Simulation summary

Task: estimate the r2SCAN with HSE06's shift result for glassy Ge19As17Se31S33 (at.%) (remark: a learned potential made the glass).
Answer: n(1550 nm) 2.383

Task: estimate the r2SCAN with HSE06's shift result for glassy Ga22Te21Se27S30 (at.%) (remark: a learned potential made the glass).
Answer: n(1550 nm) 3.414

Q: What does r2SCAN with HSE06's shift give for glassy S60As40 (remark: a learned potential made the glass)?
A: The n(1550 nm) is 2.480.

Q: What does r2SCAN with HSE06's shift give for glassy Ge40Sb9Te51 (at.%) (remark: a learned potential made the glass)?
A: The n(1550 nm) is 4.912.

Task: estimate the r2SCAN with HSE06's shift result for glassy Ge12Sb26Te62 (at.%) (remark: a learned potential made the glass).
Answer: n(1550 nm) 4.836

Q: What does r2SCAN with HSE06's shift give for amorphous Si35Ge29Se36 (remark: a learned potential made the glass)?
A: The n(1550 nm) is 3.274.

Q: What does r2SCAN with HSE06's shift give for amorphous In15Se77Te8 (remark: a learned potential made the glass)?
A: The n(1550 nm) is 3.088.

Task: estimate the r2SCAN with HSE06's shift result for glassy In20As8Te72 (at.%) (remark: a learned potential made the glass).
Answer: n(1550 nm) 4.398

Q: What does r2SCAN with HSE06's shift give for glassy As6Se68S26 (at.%) (remark: a learned potential made the glass)?
A: The n(1550 nm) is 2.507.

Task: estimate the r2SCAN with HSE06's shift result for glassy In12As26Te62 (at.%) (remark: a learned potential made the glass).
Answer: n(1550 nm) 4.311

Task: estimate the r2SCAN with HSE06's shift result for amorphous Ge19Sb19Te62 (remark: a learned potential made the glass).
Answer: n(1550 nm) 4.854

Task: estimate the r2SCAN with HSE06's shift result for glassy As10Se76S14 (at.%) (remark: a learned potential made the glass).
Answer: n(1550 nm) 2.603

Q: What does r2SCAN with HSE06's shift give for glassy Si28Te65Se7 (at.%) (remark: a learned potential made the glass)?
A: The n(1550 nm) is 2.937.